Simulation summary

[r²SCAN] TiCo₄Ga₃ [I4/mmm, #139]: bare conduction-electron plasma energy E_p = 3.82 eV, lowest unscreened intraband plasma energy over electric-field directions = 0.94 eV, lowest plasmon energy ħω_pl = 17.83 eV, solar absorptance α_s (opaque) = 49 %, luminous transmittance of a 10 nm thick film = 21 %, width of the hyperbolic region = 0.42 eV